Computed values

formula & symmetry & case & method & median heat-carrier MFP [nm] & median heat-carrier speed [km s⁻¹] & median phonon scattering time for heat-carrying modes [ps] \\
\hline
manganese platinum sulfide (Mn3PtS8) & R-3m & T/K = 300 & r2SCAN+rVV10 & 140 & 2.8 & 38 \\